Computed values

crystal & space group & theory & remark & result \\
\hline
hexagonal Ti$_2$ZnN & P6$_3$/mmc & PET-OMat-S (machine-learned potential) & - & unit cell volume 106.1 Å³; number of atoms in the cell 8 \\
AgAuO2 & P21/m & r²SCAN+D3(BJ) & - & unit cell volume (Z = 4) 226.6 Å³ \\
C14H18Br2At2N2 & P-1 & DFT (PBEsol) & doubtful: the cell isn't fully relaxed & unit cell volume 503.9 Å³; number of formula units Z 1 \\
tetragonal Ca$_2$Pd$_3$GaAl$_4$ & P$\bar{4}$m2 & r2SCAN meta-GGA & - & unit cell volume (10 atoms) 190.5 Å³ \\
monoclinic ZrTi$_2$VO$_8$ & Cm & DFT (PBEsol) & - & unit cell volume 298.4 Å³; number of atoms in the cell 24 \\
orthorhombic LaAgGa & Imm2 & r2SCAN meta-GGA & - & unit cell volume 282.8 Å³; number of formula units Z 4 \\
hexagonal KYO$_2$ & P6$_3$/mmc & DFT-LDA & - & unit cell volume 121.0 Å³; number of formula units Z 2 \\
CuIn2PSe2 & I-4m2 & PET-OMAD-S (machine-learned potential) & - & unit cell volume 294.1 Å³; number of atoms in the cell 12 \\
tetragonal CuInSiS$_4$ & I$\bar{4}$ & r²SCAN+rVV10 & - & unit cell volume 286.9 Å³; number of atoms in the cell 14 \\
orthorhombic MgGeAs$_2$ & Pna2$_1$ & DFT (PBEsol) & - & unit cell volume (16 atoms) 395.6 Å³ \\
BrC$_{4}$NdSe & Pm & r²SCAN+rVV10 & - & unit cell volume 1091 Å³; number of atoms in the cell 56 \\
trigonal Nb$_2$W$_3$C$_2$N$_3$ & P3m1 & PET-OMAD-S (machine-learned potential) & - & unit cell volume 104.6 Å³; number of formula units Z 1; volume per atom 10.46 Å³ \\